Simulation summary

Crystal  Symmetry  Theory  Result
Sc<sub>2</sub>Ge<sub>3</sub>Br<sub>12</sub>  P-31m  r2SCAN+rVV10  cell volume 504.4 Å³; number of atoms in the cell 17; volume per atom 29.67 Å³
K2AuCuSe2  C2/m  r2SCAN+D3(BJ)-ATM  unit cell volume (Z = 2) 363.0 Å³; volume per atom 30.25 Å³
Cs<sub>6</sub>P<sub>2</sub>Se<sub>5</sub>S  Cm  HSE06  unit cell volume 1082 Å³; number of atoms in the cell 28
Ag<sub>2</sub>S<sub>3</sub>  Fdd2  PBEsol  unit-cell volume (Z = 8) 888.3 Å³
Ga<sub>2</sub>Au<sub>5</sub>Nb  Pbam  r2SCAN  unit cell volume (Z = 2) 290.9 Å³
TaO<sub>2</sub>I<sub>2</sub>  I4/mmm  PBE  unit cell volume (Z = 2) 290.8 Å³
rhombohedral TiF<sub>3</sub>  -  BLYP  unit cell volume (hexagonal axes, 24 atoms) 376.3 Å³
H-type La<sub>2</sub>Si<sub>2</sub>O<sub>7</sub>  P-1  r2SCAN  conventional cell volume (44 atoms) 582.0 Å³; volume per atom 13.23 Å³